orthorhombic magnesium germanium nitride (Pna2$_{1}$), wavelength: 355, thickness: 2000, diameter: 50, bias: 3, gap: HSE06, bands: hse06 by a photodiode's simulation (drift-diffusion, with HSE06's gap and carriers and r2SCAN's spectrum) => photodiode quantum efficiency (QE) at 355 nm 0.00 %, efficiency-bandwidth product 0.00 GHz